formula; space group; theory; thermal expansion along c at 300 K by r2SCAN [10⁻⁶/K]
CdInAsS; R3m; r2SCAN+rVV10, quasi-harmonic to first order; 4.3